DFT results

At the r2SCAN with HSE06 band edges level, a H interstitial defect in alpha-AlF3 (R-3c) (growth conditions giving the lowest defect formation energy) shows a formation energy in the +1 charge state with the Fermi level at the valence band maximum of -3.18 eV, a formation energy in the 0 charge state with the Fermi level at the valence band maximum of 3.45 eV and a formation energy in the -1 charge state with the Fermi level at the valence band maximum of 11.48 eV.